Simulation summary

According to DFT-r2SCAN, CoGa<sub>3</sub>Sn<sub>2</sub>Y<sub>3</sub> in #189 has a hull distance of 63 meV atom⁻¹, a cohesive energy per atom of 4.19 eV atom⁻¹, a DOS at the Fermi level of 0.34 per eV per atom, a γ<sub>band</sub> of 7.20 mJ/(mol K²), a theoretical density of 6.63 g/cm3 and a SOC-corrected formation energy of -0.623 eV atom⁻¹. According to DFT-r2SCAN, F<sub>6</sub>RuSr in #5 has an entropy of lattice vibrations at 50 K of 24.0 J/(mol K), an entropy of lattice vibrations at 100 K of 70.4 J/(mol K), an entropy of lattice vibrations at 200 K of 152.8 J/(mol K), an entropy of lattice vibrations at 298 K of 215.2 J/(mol K), an entropy of lattice vibrations at 600 K of 341.6 J/(mol K) and an entropy of lattice vibrations at 1000 K of 440.8 J/(mol K). According to DFT-r2SCAN, GeMg<sub>5</sub>Y<sub>6</sub> in #65 has a hull distance of 61 meV atom⁻¹, a cohesive energy per atom of 3.33 eV atom⁻¹, a DOS at the Fermi level of 0.87 per eV per atom, a γ<sub>band</sub> of 24.6 mJ/(mol K²) and a theoretical density of 3.81 g/cm3. According to DFT-r2SCAN, Ca<sub>6</sub>In<sub>3</sub>Zn in #11 has a hull distance of 38 meV atom⁻¹, a cohesive energy per atom of 2.54 eV atom⁻¹, a DOS at the Fermi level of 0.33 per eV per atom, a γ<sub>band</sub> of 7.8 mJ/(mol K²) and a theoretical density of 3.68 g/cm3.